DFT results

Compound, Space group, Case, Functional, Remark, Result
yttrium monocarbide, No. 12, "(010) surface plane, film 7.0 angstroms in thickness", HSE12s, -, E_vac − E_F 3.18 eV
La6RuI10, P-1, -, r²SCAN+rVV10, -, EFG V_zz (Ru) 33.0 ×10²¹ V/m²; EFG asymmetry parameter η at the Ru site 0.05; absolute value of the nuclear quadrupole coupling constant of ruthenium 367 MHz; max. NQR freq. (Ru) 110 MHz
Ca3NiIn3Si2, No. 189, -, r2SCAN, -, bulk modulus K 64 GPa
SrAlSi, No. 194, -, r2SCAN, -, EFG V_zz (Al) 0.63 ×10²¹ V/m²; EFG asymmetry parameter η at the Al site 0.00; absolute value of the nuclear quadrupole coupling constant of aluminum 2.25 MHz; max. NQR freq. (Al) 0.675 MHz; EFG V_zz (Si) 0.35 ×10²¹ V/m²; EFG asymmetry parameter η at the Si site 0.00
Cs2BiCu3F12, No. 166, -, HSE06, -, calculated bandgap E_g for a single spin orientation 5.29 eV
ordered Cu2HgGeTe1.5S2.5, No. 6, -, r2SCAN, -, atomic volume 23.1 Å³ per atom
PdNi2InSb, P3m1, +2% biaxial strain in the (0001) plane, r2SCAN, -, density of electronic states g(E) within roughly 0.2 eV on either side of the Fermi level 0.522 states/eV per atom; strain-induced change in total energy 11.32 meV per atom; avg. in-plane stress (+ = tension) 5.369 GPa
SrNb, No. 57, -, r2SCAN, -, calculated density 4.22 g/cc; cohesion energy 4.00 eV per atom; N(E_F) 0.773 per eV per atom
Mg2GeSe4, Pnma, "Ge on Mg's site, site 4a at 0 0 0, in the growth that favours it most", r²SCAN with HSE06 band edges, further charges may be stable, formation energy E_f of the defect with charge +2 for a Fermi level at the top of the valence band -0.88 eV; formation energy E_f of the defect with charge +1 for a Fermi level at the top of the valence band -0.40 eV; formation energy E_f of the defect with charge 0 for a Fermi level at the top of the valence band 0.47 eV
Ti2Au3, C2/m, -, LDA, -, net magnetic moment μ 0.16 Bohr magnetons per atom
Dy12Mn5C15, No. 189, -, r2SCAN, -, unscreened plasma frequency 1.50 eV; Fermi velocity v_F (rms) 1.98 ×10⁵ m/s; interconnect figure of merit ρλ 47.4 ×10⁻¹⁶ Ω m²; minimum plasma frequency 1.30 eV; maximum Drude plasma frequency 1.85 eV; ρ × λ (best axis) 29.6 ×10⁻¹⁶ Ω m²
MgSb2Se4, No. 12, electrons, r²SCAN + SOC, "The undoped crystal's own electrons and holes change the coefficient by 10 μV/K or more up to 10¹⁸ per cm³ at 900 K, and the second set's often at heavier doping and lower temperature too. Those values hang on the gap, and on giving electrons and holes the same relaxation time. r2SCAN usually makes a gap too narrow. HSE06 gives these bands a gap of 1.21 eV", maximum S²σ/τ at room temperature for abs(S) ≥ 100 μV/K 2.9 ×10¹⁰ W/(m K² s); maximum S²σ/τ at 600 K for abs(S) ≥ 100 μV/K 12 ×10¹⁰ W/(m K² s)